paraguanajuatite (Bi2Se3), ultrathin sheet, 1 layer; PBE+D3(BJ); cleavage energy 0.41 J/m²
Li4Co3CrO8 (#166); r2SCAN+U; largest atomic moment 2.37 μB; magnetisation 0.00 T; lead of parallel spins over the best other order -113 meV per magnetic atom
CsCrS2 (#166), start: HSE06; DFT (HSE06); band gap of the HSE06 run from which G0W0 starts 2.45 eV
KLiSe (#129); LDA; lowest optical phonon at the zone centre (negative if imaginary) 94.10 cm⁻¹
Al4P3N (#215), Ge_P center, 1 in 12; mBJ; theoretical widest gap near the Fermi level 0.400 eV; theoretical gap between filled and empty levels 0.400 eV
USi3O9 (#188); r2SCAN+rVV10; formation energy -3.01 eV per atom
dhcp Ag, -4.5% biaxial strain in the (0001) plane; GGA-PBE (remark: doubtful); energy relative to the unstrained cell 49.88 meV/atom
Au3TaTe4 (#10); r2SCAN+rVV10; formation energy 0.08 eV per atom